Within r²SCAN with spin–orbit coupling, electrons in ZnGa2SiAs4 (I-42m) is found to have a Seebeck coefficient at 300 K (doping 1e+18 per cm³) of -344 μV/K, a Seebeck coefficient at 300 K (doping 1e+19 per cm³) of -163 μV/K, a Seebeck coefficient at 300 K (doping 1e+20 per cm³) of -59 μV/K and a Seebeck coefficient at 300 K (doping 1e+21 per cm³) of -43 μV/K.

rhombohedral Bi2PbTe4 (R-3m, No. 166) was studied in r²SCAN+rVV10, at 300 K with vibrations, where its volume at 300 K with vibrations by r2SCAN equals 35.10 Å³ per atom.

Within r²SCAN+rVV10, rhombohedral caesium sodium bismuth chloride (R-3, No. 148) is found to have an electron mass (in the ab plane) of 0.66 m_e and an electron mass (along c) of 0.73 m_e.

orthorhombic MnSiV2 (Ama2, No. 40) was studied in r2SCAN, where its log moment slope with log volume equals 8.56 and its hydrostatic bulk modulus equals 149 GPa.

PtGe (C2/m) was studied in r2SCAN, where its states at the Fermi level equals 0.31 per eV per atom.

Within r2SCAN, tetragonal HfSb2Zr2 (P4/mbm, No. 127) is found to have a nearest neighbours (Zr–Sb) of 2.89 Å and a nearest neighbours (Hf–Sb) of 2.94 Å.

Within r2SCAN, orthorhombic Cu5P3Sr (Cmcm, No. 63) is found to have a states at the Fermi level of 0.35 per eV per atom.

tetragonal CoHf2Ni (P4/mmm, No. 123) was studied in r2SCAN, where its absorption of a small sphere in water (400 to 700 nm) equals 16 μm²/μm³ and its absorption of a small sphere in water (700 to 1350 nm) equals 6.8 μm²/μm³.

Within r²SCAN+rVV10, cubic BaZrO3(100) deposited on tetragonal ZrO2(001) is found to have a work of separation of 1.52 J/m², a shortest distance across of 1.99 Å and an interface dipole of -0.907 eV.

Ti2VSi6 (C222) was studied in r2SCAN, where its resistivity times mean free path along worst axis equals 21.9 ×10⁻¹⁶ Ω m².

triclinic As6Ba2O11 (P1, No. 1) was studied in r2SCAN (remark: signs depend on the cell's orientation), where its piezoelectric stress coefficient (e31) equals 0.07 C/m², its piezoelectric stress coefficient (e32) equals -0.43 C/m², its piezoelectric stress coefficient (e33) equals -0.25 C/m², its piezoelectric stress coefficient (e34) equals -0.24 C/m², its piezoelectric stress coefficient (e35) equals 0.01 C/m² and its piezoelectric stress coefficient (e36) equals 0.33 C/m².

monoclinic Ge6La2Mg (C2/m, No. 12) was studied in r2SCAN, where its states at the Fermi level per eV per atom of its element (La 5d) equals 0.31, its states at the Fermi level per eV per atom of its element (La 4f) equals 0.061, its states at the Fermi level per eV per atom of its element (Ge 4s) equals 0.023 and its states at the Fermi level per eV per atom of its element (Ge 4p) equals 0.12.